Computed values

Crystal, Symmetry, Method, Result, lab value
Ba2GeTe5, Cm, r²SCAN+rVV10, energy above the hull (EAH) 90 meV per atom; atomization energy per atom 3.66 eV/atom; volumetric mass density 5.41 g/cm3; SOC-corrected formation energy -1.029 eV/atom, "Ba2GeTe5 (orthorhombic): density 5.863 g/cm³ (single crystal, X-ray density)"
Ca1 Po4 Y2, P2/m, r²SCAN+rVV10, hole effective mass along the b axis 0.28 m_e; hole mass along the a-axis 0.36 m_e; out-of-plane hole effective mass (⊥ ab) 0.78 m_e, -